DFT results

Within derived from r2SCAN and from AFQMC on cohesion (with the RPA's size correction), Be₅BO₅N in P3m1 is found to have a volumetric cohesive energy from auxiliary-field quantum Monte Carlo of 0.932 eV/Å³.